## HfZr₂TiN₄ (space group C2, No. 5)
r2SCAN results
cell volume: 364.2 Å³
number of atoms in the cell: 32

## Mg₃PBr₃ (space group Pm3̄m, No. 221)
SCAN+rVV10 results
cell volume: 156.7 Å³
number of formula units Z: 1
volume per atom: 22.39 Å³

## Ti4CoIr (space group I41md)
r2SCAN results
unit cell volume (48 atoms): 740.2 Å³

## ScRhZnSn (space group F-43m)
r2SCAN results
volume of the unit cell: 271.8 Å³
number of formula units Z: 4

## ZrTiGe (space group P-62m)
SevenNet-l3i5 (machine-learned potential) results
volume of the conventional unit cell (Z = 3): 168.6 Å³

## Ga₃AsSb₂ (space group Pmm2, No. 25)
PET-OMat-S+D3(BJ) (machine-learned potential) results
unit cell volume (Z = 2): 321.3 Å³

## Li₂IrTeSe₅ (space group Cmmm, No. 65)
r2SCAN results
unit cell volume (Z = 2): 407.5 Å³
volume per atom: 22.64 Å³

## InAl₅P₆ (space group C222, No. 21)
GFN1-xTB (tight binding) results
unit cell volume (Z = 2): 535.4 Å³
volume per atom: 22.31 Å³

## Sc₃HfZn₄ (space group P4/mmm, No. 123)
HSE03+SOC results
unit cell volume: 149.3 Å³
number of atoms in the cell: 8

## hafnium(III) chloride (HfCl₃) (space group P6̄2m, No. 189)
r²SCAN+rVV10 results
conventional cell volume: 206.1 Å³
number of formula units Z: 2

## Ru2NiAl2 (space group I4mm)
PET-OMat-S (machine-learned potential) results
cell volume V: 130.8 Å³
number of formula units Z: 2

## PdSnSe₂ (space group C2/m, No. 12)
r²SCAN+rVV10 results
unit-cell volume: 185.0 Å³
number of atoms in the cell: 8

## rutile tin(IV) oxide (space group P4₂/mnm, No. 136)
PBE+D3 results
cell volume V: 76.28 Å³
number of formula units Z: 2

## La₂Os₄Ga₃CuC₂ (space group I4mm, No. 107)
PBEsol results
cell volume (24 atoms): 374.9 Å³

## CaTiPt₂Ga (space group I4̄m2, No. 119)
r2SCAN results
unit cell volume: 191.2 Å³
number of formula units Z: 2
volume per atom: 19.12 Å³

## VInSbF₆ (space group P3, No. 143)
MACE-MPA-0 (machine-learned potential) results
volume of the conventional unit cell: 183.0 Å³
number of atoms in the cell: 9

## LaMnC₂ (space group Amm2, No. 38)
r2SCAN results
volume of the unit cell (8 atoms): 117.1 Å³
volume per atom: 14.64 Å³

## KTlSr₂Br₆ (space group R3, No. 146)
LDA results
conventional cell volume (hexagonal axes, 30 atoms): 1064 Å³

## Zr₂Sb (space group P4/nmm, No. 129)
HSE06 results
cell volume (Z = 2): 134.0 Å³
volume per atom: 22.33 Å³

## MnZnCo₂Se₄ (space group P4̄2m, No. 111)
HSE06 results
cell volume V: 194.5 Å³
number of atoms in the cell: 8

## PbNiF₆ (space group R3̄, No. 148)
r²SCAN+U results
unit-cell volume (hexagonal axes, 24 atoms): 322.1 Å³
volume per atom: 13.42 Å³

## Re3ZrS4Te4 (space group R3m)
MACE-MPA-0 (machine-learned potential) results
volume of the unit cell (hexagonal axes, Z = 3): 835.6 Å³

## Ni₂Pd₃Au (space group Pmma, No. 51)
r2SCAN results
unit cell volume: 167.5 Å³
number of formula units Z: 2

## Ge₂Ga₂S₅ (space group P3̄m1, No. 164)
rev-vdW-DF2 results
volume of the unit cell: 173.8 Å³
number of atoms in the cell: 9

## Sr₂ZrTiO₆ (space group Fm3̄m, No. 225)
MACE-MPA-0 (machine-learned potential) results
cell volume: 538.5 Å³
number of atoms in the cell: 40
volume per atom: 13.46 Å³

## AgC₂Se₂O₆F₆ (space group P1̄, No. 2)
r²SCAN+D3(BJ) results
conventional cell volume (17 atoms): 253.7 Å³
volume per atom: 14.92 Å³

## Ta₂NbAsO₁₀ (space group Pm, No. 6)
MACE-MPA-0 (machine-learned potential) results
unit cell volume: 193.6 Å³
number of formula units Z: 1

## LaCr₂Si₂ (space group I4/mmm, No. 139)
MACE-MPA-0 (machine-learned potential) results
remark: not the ground state; doubtful: it relaxed to a cell whose proportions differ from the given one's by over 8%
unit cell volume: 179.7 Å³
number of atoms in the cell: 10

## TiCo₄Be₃ (space group Im3̄m, No. 229)
r2SCAN results
unit cell volume: 154.2 Å³
number of atoms in the cell: 16
volume per atom: 9.640 Å³

## Sc₂NiAg (space group P4/mmm, No. 123)
SOGGA results
cell volume V: 68.77 Å³
number of formula units Z: 1

## Sr₂Ca₄TeSe₂S₃ (space group C2, No. 5)
PBEsol results
cell volume V (Z = 2): 629.3 Å³

## TaTiW₂ (space group Fm3̄m, No. 225)
HSE06 results
volume of the unit cell: 259.8 Å³
number of formula units Z: 4